In substituting for Zn in Co3ZnC (space group R-3m) (1 in 7) was studied in r²SCAN+rVV10 (remark: doubtful: the cells may be in different spin or electronic states, so their differences needn't come from the stated change), where its ΔE_sub equals -0.17 eV.

Within optPBE-vdW, an Ag atom occupying a Zn lattice site (next to 3 In and 6 Sc) in InZnSc (space group No. 157) (1/9 substitution) (remark: doubtful: it includes the strain energy of another functional's geometry) is found to have a ΔE_sub of 0.01 eV.

Within r²SCAN+rVV10, Ir substituting for Co in hexagonal MnCoGe (space group P63/mmc) (1 in 12) is found to have a ΔE_sub of -0.20 eV.

Zn substituting for Ga in LaPdGa (space group P31m) (1 in 9) was studied in GGA-PBEsol, where its ΔE_sub equals 0.56 eV.

Within DFT-LDA, a Ge atom occupying an As lattice site (next to 4 In) in ordered In₀.₆Ga₀.₄As₀.₄Sb₀.₆ (space group No. 160) (1/8 substitution) (remark: doubtful: it includes the strain energy of another functional's geometry) is found to have a ΔE_sub of 0.74 eV.

Within r²SCAN, a Nb atom occupying a Ta lattice site in TaTl₃S₄ (space group No. 217) (1/4 substitution) is found to have a ΔE_sub of 0.15 eV.

A Sc atom occupying a Ti lattice site (site 3 of 3) in Al₂CrTi₃C₂ (space group No. 156) (1/12 substitution) was studied in MACE-MPA-0 (machine-learned potential), where its ΔE_sub equals 0.83 eV.

Pb substituting for Ge (site 2 of 2) in Ag4CdGe2S7 (space group Cc) (1 in 4) was studied in r²SCAN, where its ΔE_sub equals 0.91 eV.

Mo substituting for Sb in Cu3SbTe4 (space group Pmn21) (1 in 4) was studied in r²SCAN, where its ΔE_sub equals 0.80 eV.

Within r²SCAN+SOC, a Te atom occupying a P lattice site in In₃AgP₂Se₂ (space group No. 115) (1/8 substitution) (remark: doubtful: it includes the strain energy of another functional's geometry) is found to have a ΔE_sub of 0.87 eV.

Within SevenNet-l3i5 (machine-learned potential), an Al atom occupying a Si lattice site in CoIrFe₄Si₂ (space group No. 115) (1/8 substitution) is found to have a ΔE_sub of 0.15 eV.

An Al atom occupying an In lattice site (site 2 of 2) in ordered In₀.₇₅Ga₀.₂₅As₀.₅Sb₀.₅ (space group No. 38) (1/12 substitution) was studied in HSE (remark: doubtful: it includes the strain energy of another functional's geometry), where its ΔE_sub equals -0.36 eV.

A Na atom occupying a Ca lattice site in Au₄YCa₃ (space group No. 229) (1/12 substitution) was studied in WC (remark: doubtful: it includes the strain energy of another functional's geometry), where its ΔE_sub equals 1.08 eV.

Within PET-OMat-S (machine-learned potential), an In atom occupying a Pb lattice site in Pb₃Ca₅ (space group No. 193) (1/12 substitution) is found to have a ΔE_sub of 0.40 eV.

A Pt atom occupying a Sb lattice site (site 1 of 2) in hexagonal GST-147 (1/16 substitution) was studied in r²SCAN+rVV10, where its ΔE_sub equals 0.46 eV.

A Bi atom occupying an Au lattice site (6-fold site) in Au₃Ni₃Te₈ (space group No. 166) (1/6 substitution) was studied in WC (remark: doubtful: it includes the strain energy of another functional's geometry), where its ΔE_sub equals -0.03 eV.

Cu substituting for Co in CrCoPt2 (space group P4/mmm) (1 in 8) was studied in SevenNet-l3i5 (machine-learned potential), where its ΔE_sub equals 0.13 eV.

A Cu atom occupying a Zn lattice site in ordered Mg₀.₇₅Zn₀.₂₅O (space group No. 215) (1/4 substitution) was studied in r²SCAN, where its ΔE_sub equals 2.87 eV.

Within BEEF-vdW, Mg at a substitutional site in tantalum (space group No. 229) (1/32 substitution) is found to have a ΔE_sub of 1.21 eV.

Within mBEEF, Cd substituting for Cu in MgCu2SiS4 (space group Pmn21) (1 in 8) (remark: doubtful: it includes the strain energy of another functional's geometry) is found to have a ΔE_sub of 1.76 eV.

Within PET-OMat-S (machine-learned potential), Lu substituting for Mn in Mn3Sn (space group P63/mmc) (1 in 18) is found to have a ΔE_sub of 0.50 eV.

A Pb atom occupying a Ga lattice site in ordered In₀.₂₅Ga₀.₅Al₀.₂₅As (space group No. 121) (1/10 substitution) was studied in LDA+SOC (remark: doubtful: it includes the strain energy of another functional's geometry), where its ΔE_sub equals 1.65 eV.

Within r²SCAN, a Si atom occupying a Ge lattice site in In₄La₃Ge (space group No. 140) (1/4 substitution) is found to have a ΔE_sub of 0.51 eV.

Within HSE, C substituting for O in Y4In2O (space group P21/m) (1 in 4) is found to have a ΔE_sub of 6.35 eV.

Within HSE, a Zn atom occupying a Ga lattice site in chalcopyrite copper gallium telluride (1/8 substitution) is found to have a ΔE_sub of 0.43 eV.

Within WC, a Cd atom occupying a Ca lattice site in Zn₄PdCa₂Si₃ (space group No. 115) (1/8 substitution) (remark: doubtful: it includes the strain energy of another functional's geometry) is found to have a ΔE_sub of 2.46 eV.

Br substituting for Te in Sc6OsTe2 (space group P-62m) (1 in 6) was studied in SG4 (remark: doubtful: it includes the strain energy of another functional's geometry), where its ΔE_sub equals 1.15 eV.

Within GGA-PBEsol, a Ru atom occupying an Ir lattice site in Ir₂SrGe₂ (space group No. 139) (1/10 substitution) is found to have a ΔE_sub of 0.19 eV.

A Lu atom occupying an Ag lattice site in chalcopyrite silver aluminum telluride (1/10 substitution) was studied in PBEsol+D3 (remark: doubtful: it includes the strain energy of another functional's geometry), where its ΔE_sub equals 0.67 eV.

A Cd atom occupying a Ga lattice site (site 3 of 4) in ordered Ga₀.₈Al₀.₂P₀.₄Sb₀.₆ (space group No. 160) (1/16 substitution) was studied in GGA-PBEsol, where its ΔE_sub equals 0.29 eV.

Ru substituting for In in zinc-blende InP (space group F-43m) (1 in 16) was studied in TM (remark: doubtful: it includes the strain energy of another functional's geometry), where its ΔE_sub equals 1.87 eV.

A Zr atom occupying a vanadium lattice site (site 1 of 2) in ordered Ta₁.₅Nb₀.₅VC₃ (space group No. 99) (1/8 substitution) was studied in GGA-PBEsol, where its ΔE_sub equals -0.96 eV.